DFT results

Calculations on fluorite CaF2 with r²SCAN+rVV10 yield a total magnetic moment of 0.00 μB/formula unit. With DFT (r2SCAN), we obtain for rhombohedral Ca15CdAl24O52 [No. 160] a total magnetic moment of 0.00 μB/formula unit. With DFT (PBE), we obtain for cubic RbBF4 [No. 216] a total magnetic moment of 0.00 μB/formula unit. Calculations on BiPtAlSe4 [Pm] with r²SCAN+rVV10 yield a total magnetic moment of 0.00 μB/formula unit. Calculations on orthorhombic LiScZrO4 [No. 31] with DFT (r2SCAN) yield a total magnetic moment of 0.00 μB/formula unit. With DFT (PBEsol), we obtain for trigonal Co2IrSi2 [No. 156] (remark: another spin order may be lower) a total magnetic moment of 0.92 μB/formula unit. Calculations on monoclinic Sr3W2O9 [No. 15] with hybrid DFT (HSE06) yield a total magnetic moment of 0.00 μB/formula unit. Calculations on H2SiO [R-3] with r²SCAN+D4 yield a total magnetic moment of 0.00 μB/formula unit. With DFT (r2SCAN), we obtain for CaMgCoSnS4 [Cmc21] a total magnetic moment of 0.00 μB/formula unit. With DFT (r2SCAN), we obtain for orthorhombic ScIn4N5 [No. 36] a total magnetic moment of 0.00 μB/formula unit. With DFT (r2SCAN), we obtain for Ni2Be2P [P3m1] a total magnetic moment of 0.00 μB/formula unit. Calculations on monoclinic Fe13Si2 [No. 12] with DFT (r2SCAN) yield a total magnetic moment of 32.42 μB/formula unit. Calculations on trigonal WReS3Se [No. 156] with vdW-DF-C09 yield a total magnetic moment of 0.36 μB/formula unit. Calculations on trigonal Ti(CO3)2 [No. 147] with DFT (r2SCAN) yield a total magnetic moment of 0.00 μB/formula unit. With DFT (PBEsol), we obtain for tetragonal Zr4FeCu3 [No. 123] a total magnetic moment of 0.50 μB/formula unit. With DFT (r2SCAN), we obtain for trigonal NaY11C6 [No. 156] (remark: the magnetic order is undecided) a total magnetic moment of 2.01 μB/formula unit. Calculations on tetragonal LaNi2Ge2 [No. 139] with DFT (r2SCAN) yield a total magnetic moment of 0.00 μB/formula unit. With r²SCAN+U, we obtain for monoclinic Li4V5O8(AsO4)3 [No. 6] (remark: the magnetic order is undecided) a total magnetic moment of 4.00 μB/formula unit. Calculations on tetragonal CaAgCu2F8 [No. 82] with r²SCAN+U yield a total magnetic moment of 1.00 μB/formula unit. With r²SCAN+rVV10, we obtain for Zn3Ga2Ge3As8 [P-4] a total magnetic moment of 0.00 μB/formula unit. With DFT (r2SCAN), we obtain for orthorhombic Al2CoCu2 [No. 69] (remark: another spin order may be lower) a total magnetic moment of 0.64 μB/formula unit. Calculations on MnZn [Pm-3m] with WC (remark: other calculations of this phase find no net moment) yield a total magnetic moment of 2.77 μB/formula unit. Calculations on tetragonal TbTl9 [No. 123] with DFT (r2SCAN) (remark: 4f moments left out) yield a total magnetic moment of 0.00 μB/formula unit. With r²SCAN+rVV10, we obtain for tetragonal Hg2GeSiAs4 [No. 82] a total magnetic moment of 0.00 μB/formula unit. With r²SCAN+U, we obtain for monoclinic RbCoOs2O8 [No. 12] a total magnetic moment of 0.00 μB/formula unit. With DFT (PBE), we obtain for Y3Ni4B4C3 [I4/mmm] a total magnetic moment of 0.00 μB/formula unit. Calculations on cubic Ba2SmReO6 [No. 225] with DFT (PBE) (remark: 4f moments left out) yield a total magnetic moment of 0.00 μB/formula unit. With DFT (r2SCAN), we obtain for cubic Hf4Co7Si4 [No. 215] a total magnetic moment of 5.74 μB/formula unit. Calculations on triclinic Zn16RuSi15O48 [No. 1] with DFT (r2SCAN) yield a total magnetic moment of 0.00 μB/formula unit. With vdW-DF3-opt2, we obtain for hexagonal Ga3Mo2S7 [No. 174] a total magnetic moment of 0.00 μB/formula unit. Calculations on CdCo4O5 [Cm] with DFT (PBEsol) (remark: doubtful; another spin order may be lower) yield a total magnetic moment of 10.21 μB/formula unit. Calculations on tetragonal Li3CuO3 [No. 136] with r²SCAN+U yield a total magnetic moment of 0.00 μB/formula unit.